## K2TeSe3 (space group P21/c)
r2SCAN+rVV10, harmonic results
max. phonon freq. (r2SCAN): 243 cm-1
lattice vibrational entropy (r2SCAN, T = 298 K): 271.2 J/(mol K)
frequency of the most unstable phonon mode from r2SCAN (negative, or 0 if all modes are stable): 0 cm-1
tellurium phonon band centre ω_av (r2SCAN): 124 cm-1
average force constant of the Te atoms from the r2SCAN meta-GGA: 177 N/m

## monoclinic Dy2Tb3Te6 (space group C2/m, #12)
r2SCAN+rVV10, harmonic results
max. phonon freq. (r2SCAN): 158 cm-1
lattice vibrational entropy (r2SCAN, T = 298 K): 494 J/(mol K)
frequency of the most unstable phonon mode from r2SCAN (negative, or 0 if all modes are stable): 0 cm-1
single-axis r.m.s. atomic displacement √⟨u²⟩ of Te at T = 0 K (r2SCAN meta-GGA): 0.0378 angstrom
tellurium phonon band centre ω_av (r2SCAN): 114 cm-1
average force constant of the Te atoms from the r2SCAN meta-GGA: 109 N/m

## cubic Th3Sb2As2 (space group I213, #199)
r2SCAN+rVV10, harmonic results
max. phonon freq. (r2SCAN): 175 cm-1
lattice vibrational entropy (r2SCAN, T = 298 K): 290.5 J/(mol K)
frequency of the most unstable phonon mode from r2SCAN (negative, or 0 if all modes are stable): 0 cm-1
single-axis r.m.s. atomic displacement √⟨u²⟩ of Sb at T = 0 K (r2SCAN meta-GGA): 0.0349 angstrom
antimony phonon band centre ω_av (r2SCAN): 128 cm-1
average force constant of the Sb atoms from the r2SCAN meta-GGA: 126 N/m